Formula	Space group	Method	Cell volume V [Å³]	Number of formula units Z
monoclinic PtP2 (platinum phosphide)	C2/c, No. 15	DFT (PBE)	206.8	4